## Cl6 Fr2 Gd1 K1 (space group Fm-3m)
r2SCAN+rVV10 results
E above hull: 0.0 meV per atom
mass per unit volume: 4.08 g/cm³
ΔEf with SOC: -2.502 eV/atom

## BaPd2S4 (space group P21/m), -1.6% biaxial strain in the (001) plane
GW (G0W0 from PBE) results
calculated bandgap energy: 1.5 eV

## Cu4ZrS4 (space group I-42m)
r2SCAN results
bulk modulus: 80 GPa

## Ag1 As1 Na2 (space group Cmcm), absolute temperature 300 K
r2SCAN results
median mean free path Λ of thermal energy carriers: 8.8 nm
thermal-conductivity-weighted median phonon group velocity: 1.9 km s⁻¹
median lifetime of the phonons responsible for heat conduction: 4.3 ps

## CsNa2BN2 (space group I4/mmm)
MS1 results
atomic volume: 17 Å³ per atom

## Cs2RuClBr5 (space group I4mm)
mBEEF results
net magnetization: 0.2 μB/atom

## Cu1 F2 Na1 (space group R-3m)
r2SCAN results
main component Vzz of the EFG tensor at Na: -0.039 ×10²¹ V/m²
EFG asymmetry parameter η at the Na site: 0.00
size of the Na NMR quadrupolar coupling CQ: 0.098 MHz
frequency of the uppermost Na NQR line: 0.049 MHz
main component Vzz of the EFG tensor at Cu: -5.28 ×10²¹ V/m²
EFG asymmetry parameter η at the Cu site: 0.00

## Ba1 La2 O5 Pt1 (space group P4/mbm)
r2SCAN results
formation energy: -2.9 eV/atom

## magnesium germanium phosphide (space group I-42d), Ag at the Mg position (Ag(Mg)), 25% Ag substitution
LDA results
calculated largest gap near EF: 0.913 eV
calculated energy gap between occupied and unoccupied states: 0.000 eV
measured: undoped MgGeP2 (sphalerite, F-43m): band gap 2.0 eV

## Ga2 Ni1 Pt4 Sc1 (space group P4/mmm)
r2SCAN results
ε2 at 3 eV excluding the intraband (Drude) term: 18
ε2 at 5 eV excluding the intraband (Drude) term: 9.3

## LaAu2Al4Si (space group P4/nmm)
r2SCAN results
abs. cross section per particle volume (small sphere in water, 400–700 nm): 12 μm²/μm³
abs. cross section per particle volume (small sphere in water, 700–1350 nm): 6.1 μm²/μm³

## Ga2 N1 V3 (space group P4_132)
r2SCAN results
elastic stiffness C11: 369 GPa
elastic stiffness C12: 137 GPa
elastic stiffness C44: 127 GPa

## Ba1 Co2 Cu1 F8 (space group P-1)
r2SCAN+U results
elastic stiffness C11: 61.5 GPa
elastic stiffness C12: 29.0 GPa
elastic stiffness C13: 37.5 GPa
elastic stiffness C22: 70.5 GPa
elastic stiffness C23: 35.5 GPa
elastic stiffness C33: 84.2 GPa

## Al1 N1 O2 Zn2 (space group Cmc2_1), temperature: 300, grain: 20
Boltzmann equation in PET-MAD, on a structure that the potential relaxed and DFT didn't results
off-diagonal fraction κOD/κL at room temperature (phonon Boltzmann transport, MLFF): 0.65 %
four-phonon scattering rate normalized to the total rate for heat-carrying phonons at room temperature (BTE with MLP force constants): 6.1 %
thermal-conductivity-weighted median phonon mean free path at room temperature from the BTE with a machine-learning interatomic potential: 185.8 nm
300 K lattice thermal conductivity (LTC) along a from the Peierls–Boltzmann equation using a machine-learned potential: 23.12 W/mK
MLIP-based phonon thermal conductivity in the b direction at room temperature from Boltzmann transport theory: 28.63 W/mK
κph ∥ c (300 K, BTE, ML potential): 27.79 W/mK

## Cu3 S2 Se2 Ta1 (space group Cmm2)
r2SCAN results
atomic volume: 22 Å³ per atom

## In1 S3 Si1 (space group C2/m), Cl at the S position (Cl(S)), 4i, frac. coords. 0.31 0 0.11, growth conditions minimizing the defect's E_form
r2SCAN+rVV10 with HSE06 band edges results
remark: further charges may be stable
E_f(q = +1, EF = E_VBM): -0.73 eV
E_f(q = -1, EF = E_VBM): 2.52 eV

## As2 Ba2 Mn2 O1 (space group C2/m)
r2SCAN and PBEsol+U results
high-frequency dielectric constant: 9.11
lattice contribution to the permittivity ε_latt: 9.79
index of refraction: 3.02
refractive index anisotropy (Δn): 0.141
normal-incidence reflectance below the band gap: 0.252
αel: 28.2 Å³ per formula unit

## Sr3Ir8B6 (space group Fmmm)
r2SCAN results
mean Sr Bader volume: 15.8 Å³
mean Ir Bader volume: 18.4 Å³
mean B Bader volume: 7.7 Å³

## Co3 Fe2 Ge1 (space group P-3m1), -3% [0001] uniaxial strain
r2SCAN+rVV10 results
average DOS within approximately ±0.2 eV of the Fermi level: 0.264 states/eV per atom
spin polarisation in the vicinity of the Fermi level: 10.26 %
maximum local spin moment: 3.123 μ_B
strain energy: 12.86 meV per atom
axial stress under uniaxial loading (tensile positive): -12.30 GPa

## Al1 Ru1 Sc2 (space group P4/mmm)
r2SCAN results
main component Vzz of the EFG tensor at Sc: 2.25 ×10²¹ V/m²
EFG asymmetry parameter η at the Sc site: 0.46
size of the Sc NMR quadrupolar coupling CQ: 12.0 MHz
frequency of the uppermost Sc NQR line: 2.51 MHz
main component Vzz of the EFG tensor at Ru: -1.13 ×10²¹ V/m²
EFG asymmetry parameter η at the Ru site: 0.00

## Ge7Si25 (space group P1), N on Ge's site, site 1a at 0.87 0.37 0.75
r2SCAN with HSE06 band edges results
remark: further charges may be stable
acceptor level (-/0) above Ev: 0.47 eV
acceptor level (-/0) below Ec: 0.59 eV

## LiAgGa2Se4 (space group I-4)
r2SCAN results
one-third of the trace of the high-frequency dielectric tensor: 6.343
n∞ (orientational average): 2.519

## La3 Pd8 Y3 (space group R3)
HSE06 results
formation energy: -1.0 eV/atom

## Ag1 La2 O6 Pt1 (space group C2/m)
r2SCAN results
mean Bader charge on silver atoms: 0.92 e
mean Bader charge on lanthanum atoms: 2.16 e
mean Bader charge on platinum atoms: 1.59 e
mean Bader charge on oxygen atoms: -1.14 e

## amorphous Hf84Al16 oxide
r2SCAN+rVV10 results
remark: a learned potential made the glass
high-frequency dielectric constant: 4.23
static dielectric constant ε0: 18.0

## Rh1 Ta1 (space group P4/mmm)
r2SCAN results
formation energy: -0.5 eV/atom

## Mg1 Pd8 Te2 (space group P-1)
r2SCAN results
main component Vzz of the EFG tensor at Mg: 1.98 ×10²¹ V/m²
EFG asymmetry parameter η at the Mg site: 0.23
size of the Mg NMR quadrupolar coupling CQ: 9.51 MHz
frequency of the uppermost Mg NQR line: 2.82 MHz
main component Vzz of the EFG tensor at Te: -6.64 ×10²¹ V/m²
EFG asymmetry parameter η at the Te site: 0.96

## Al3 Ru2 (space group I4/mmm)
r2SCAN results
mass per unit volume: 6.93 g/cm³
E_hull (compound itself excluded from the hull): -19 meV per atom
N(EF): 0.23 per eV per atom

## Al2 Ga1 La2 Sn1 (space group P-6m2)
PET-MAD-S 1.6 (machine-learned potential) results
elastic tensor component C44: 42.51 GPa
Poisson's ratio (Voigt–Reuss–Hill average): 0.278
polycrystalline P-wave velocity: 4.555 km s⁻¹
speed of sound (shear waves, polycrystal): 2.528 km s⁻¹
θD from elastic constants: 284.4 K

## B1 Ge3 Zr5 (space group P6_3/mcm)
r2SCAN results
formation energy: -0.9 eV/atom

## amorphous 70.9In2O3·17.1SnO2·12SiO2
r2SCAN+rVV10 results
remark: a learned potential made the glass
mass density ρm: 6.594 g/cm³
Young's modulus E: 107.700 GPa
mean number of nearest neighbours around a cation: 5.537
average bond length: 2.124 Å
ΔEf: -1.877 eV/atom

## Li3 Zn1 (space group P-6m2)
r2SCAN results
average DOS within approximately ±0.2 eV of the Fermi level: 0.348 states/eV per atom
average Fermi velocity: 8.989 10⁵ m/s
direction-averaged Drude plasma frequency: 7.276 eV
intraband plasma frequency ωp (E ∥ ab): 7.668 eV
Drude plasma energy ħω_p along the c axis: 6.421 eV
direction-averaged ρλ: 9.492 10⁻¹⁶ Ω m²